TM run on hexagonal NbB4 in P63/mmc finished: cell volume V = 86.44 Å³, number of atoms in the cell = 10, volume per atom = 8.644 Å³